Formula	Space group	Theory	Result
Zr2PdGe (zirconium palladium germanide)	No. 123	r2SCAN	unit cell volume 73.48 Å³; number of formula units Z 1
CsRb3V2F12 (cesium rubidium vanadium fluoride)	No. 115	PBE+U	unit cell volume 351.9 Å³; number of formula units Z 1
Ag2SiSeTe2	No. 36	HSE06	unit cell volume 686.8 Å³; number of atoms in the cell 24; volume per atom 28.62 Å³
Ca3SiO	Pm-3m	MS2	unit cell volume (Z = 1) 104.2 Å³; volume per atom 20.83 Å³
Hg4SSeTe2	No. 121	r2SCAN	unit cell volume 504.1 Å³; number of formula units Z 2
intermetallic ScCoAl5	No. 139	r2SCAN	unit cell volume (28 atoms) 449.7 Å³; volume per atom 16.06 Å³
intermetallic Ca2NiAl3	No. 194	r2SCAN	unit cell volume (Z = 2) 232.3 Å³
MoGaSb	I4mm	PET-OMAD-S (machine-learned potential)	unit cell volume 101.6 Å³; number of formula units Z 2; volume per atom 16.93 Å³